Calculated properties

When Ta2SiC in P63/mmc (on the lattice of Zr2SiC) is calculated with LDA, the density of states within about 0.2 eV of the Fermi level is 0.419 states/eV per atom.
We ran r²SCAN on AgCd3Hf3F20 in P6_3/m and found that its energy above hull is 4 meV/atom, its cohesive energy is 4.82 eV/atom and its density is 5.61 g/cm³.
When IrSF in R3m (at 300 K) is calculated with r2SCAN+rVV10, the lattice thermal conductivity is 32 W/(m K), the isotopically pure lattice thermal conductivity is 32 W/(m K), the lattice thermal conductivity in 100 nm grains is 15 W/(m K), the lattice thermal diffusivity is 14 mm²/s, the isochoric heat capacity is 2.26 MJ/(m³ K) and the heat capacity weighted anharmonic linewidth percent of frequency is 1.2.
When Gd4GeO8 in Pnma is calculated with r²SCAN, the net moment is 0.00 μB per atom.
We ran PBEsol on B3P2Sb in P3m1 (-1% biaxial strain in the (0001) plane) and found that its volume is 13.3 Å³ per atom.
When monoclinic NbTe2 in C2/m is calculated with r2SCAN+rVV10, the nearest neighbours (Nb–Te) is 2.67 Å.
When Hg2TaNbH2S4 in P-6m2 is calculated with HSE06, the theoretical least direct gap is 0.55 eV.
We ran r²SCAN on Ca4YMg5 in P4/mmm (remark: metallic, and in good metals electrons carry most of the heat) and found that its bulk over shear modulus is 1.62, its longitudinal sound speed is 5.14 km/s, its transverse sound speed is 2.99 km/s, its mean sound speed is 3.32 km/s, its Debye temperature is 316 K and its minimum lattice thermal conductivity is 0.63 W/(m K).
When the Mössbauer hyperfine parameters of 119Sn in Tl2MgSn2S6 in C2/m is calculated with r2SCAN+rVV10, the isomer shift against CaSnO3 or SnO2 (Sn) is 1.09 mm/s, the quadrupole splitting (Sn) is -0.15 mm/s, the field gradient Vzz (Sn) is 1.79 ×10²¹ V/m² and the field gradient's asymmetry (Sn) is 0.31.
When Cs2U3(HPO3)4(PO4)2 in C2/m is calculated with r2SCAN+U shifted to the HSE06 gap, the refractive index at long wavelengths is 1.65, the electronic permittivity is 2.74, the refractive index at 589 nm is 1.67, the birefringence at long wavelengths is 0.031, the birefringence at 589 nm is 0.035 and the Abbe number is 48.
When vacancy-ordered double perovskite Rb2TeBr6 in Fm-3m is calculated with r2SCAN+rVV10 shifted to the HSE06 gap, the direct absorption at 589 nm is 0.00 per μm and the efficiency of an ideal solar cell 0.5 μm thick by direct absorption is 6.7 %.
When CaBi3O6 in R-3 is calculated with r2SCAN+rVV10, the net moment is 0.00 μB per atom.